Calculated properties

Within DFT-r2SCAN, BaMnO<sub>6</sub>Pt [P312] is found to have a Mn–O nearest-neighbor distance of 1.87 Å, a Pt–O nearest-neighbor distance of 1.95 Å and a Ba–O nearest-neighbor distance of 2.67 Å.
Within r2SCAN with HSE06 band edges, a native S interstitial in alpha′-Ga<sub>2</sub>S<sub>3</sub> [Cc] (in the growth environment that most promotes this defect) is found to have a formation energy (charge +2, Fermi level at VBM) of 0.63 eV, a formation energy (charge +1, Fermi level at VBM) of 1.03 eV, a formation energy (charge 0, Fermi level at VBM) of 1.59 eV, a formation energy (charge -1, Fermi level at VBM) of 4.36 eV and a formation energy (charge -2, Fermi level at VBM) of 6.12 eV.
O substituting for As in AsB<sub>6</sub> [R-3m] was studied in r2SCAN with HSE06 band edges, where its unpaired-spin count for q = +1 equals 0.00, its unpaired-spin count for q = 0 equals 1 and its unpaired-spin count for q = -1 equals 0.00.
CuHfScSe<sub>4</sub> [Imma] was studied in r2SCAN with spin–orbit coupling (remark: The undoped crystal's own electrons and holes change the coefficient by 10 μV/K or more up to 10¹⁹ per cm³ at 300 K, up to 10²⁰ at 600 K and up to 10²⁰ at 900 K, and the second set's often at heavier doping and lower temperature too. Those values, of which some even have their sign reversed, hang on the gap, and on giving electrons and holes the same relaxation time. r2SCAN usually makes a gap too narrow. HSE06 gives these bands a gap of 0.47 eV), where its intrinsic electrical conductivity divided by the relaxation time at 300 K equals 0.72 ×10¹⁸ per Ω m s, its intrinsic electrical conductivity divided by the relaxation time at 600 K equals 2.1 ×10¹⁸ per Ω m s and its intrinsic electrical conductivity divided by the relaxation time at 900 K equals 4.0 ×10¹⁸ per Ω m s.
AmF<sub>6</sub>NaRb<sub>2</sub> [I4/m] was studied in DFT-r2SCAN, where its separation of the two highest valence bands in the VBM spin channel equals 0.26 eV.
F substituting for O in h-InO<sub>3</sub>Y (6c lattice site at (0.31, 0, 0.1) in reduced coordinates) was studied in DFT-HSE06, where its (+/0) CTL above the VBM equals 3.56 eV and its (+/0) CTL below the CBM equals 0.03 eV.
CuLa<sub>2</sub>O<sub>6</sub>Pt [C2/m] was studied in r2SCAN shifted to the HSE06 gap, where its principal refractive index at 589 nm (axis close to the bc-plane normal) equals 2.43, its refractive index at 589 nm for light polarized along b equals 2.54 and its n at 589 nm along the indicatrix axis 9° from the crystallographic c axis equals 2.68.
Within r2SCAN+rVV10, Se<sub>4</sub>V [C2/c] is found to have a single-crystal elastic constant C11 of 69.6 GPa, a single-crystal elastic constant C12 of 7.9 GPa, a single-crystal elastic constant C13 of 23.6 GPa, a single-crystal elastic constant C22 of 33.8 GPa, a single-crystal elastic constant C23 of 9.1 GPa and a single-crystal elastic constant C33 of 35.3 GPa.
Cd<sub>2</sub>OSe [I-42d] was studied in DFT-r2SCAN, where its single-crystal elastic constant C11 equals 85.6 GPa, its single-crystal elastic constant C12 equals 69.3 GPa, its single-crystal elastic constant C13 equals 70.4 GPa, its single-crystal elastic constant C33 equals 85.1 GPa, its single-crystal elastic constant C44 equals 28.3 GPa and its single-crystal elastic constant C66 equals 18.1 GPa.
hexagonal NiSb(10-11) on tetragonal InGaP<sub>2</sub>(001) [zincblende (100)] was studied in r2SCAN+rVV10 (remark: this method failed a lab check: work of separation), where its interface separation energy equals 1.54 J/m^2.
BaPtAgBi2 [P4/nmm] was studied in r2SCAN+rVV10, where its electronic DOS at the Fermi energy equals 0.27 per eV per atom.
A S-on-As antisite defect in AsCdGaS [R3m] (in the growth environment that most promotes this defect) was studied in r2SCAN with HSE06 band edges, where its formation energy (charge +1, Fermi level at VBM) equals -0.47 eV and its formation energy (charge 0, Fermi level at VBM) equals 0.91 eV.